compound; symmetry; theory; remark; result
CeFeCoGe2; I-4m2; GGA-PBEsol; -; unit cell volume (10 atoms) 157.3 Å³
rocksalt FRb; Fm-3m; HSE; -; "volume of the unit cell 184.2 Å³; number of formula units Z 4; volume per atom 23.03 Å³"
Cu3HfMnO6Sc; P6322; r²SCAN+U; -; unit cell volume (Z = 2) 312.5 Å³
Mo2SSe3; P3m1; r²SCAN+D3(BJ); -; "volume of the unit cell 118.7 Å³; number of formula units Z 1"
CoPt2Sc; P4/mmm; HSE; doubtful; "conventional cell volume 61.22 Å³; number of formula units Z 1; volume per atom 15.30 Å³"
Cu3Pt; Fm-3m; GGA-PBEsol; -; "conventional cell volume 199.4 Å³; number of atoms in the cell 16"
BaPd4Y; F-43m; GGA-PBEsol; -; "volume of the unit cell 463.5 Å³; number of atoms in the cell 24"
As2PdZr2; P63/mmc; r²SCAN; -; "unit cell volume 188.9 Å³; number of atoms in the cell 10"
ordered CuIn0.5Al0.5SeS; P1; r²SCAN+rVV10; -; conventional cell volume (8 atoms) 168.5 Å³
Mn4Nb5Ru; P4/mmm; SevenNet-0 (machine-learned potential); -; "unit cell volume 147.4 Å³; number of formula units Z 1"
Ga2InP3; I-4m2; GFN1-xTB (tight binding); -; "unit cell volume 281.2 Å³; number of atoms in the cell 12"
GeSn6C; Amm2; PET-MAD-S 1.6 (machine-learned potential); -; cell volume (Z = 2) 449.6 Å³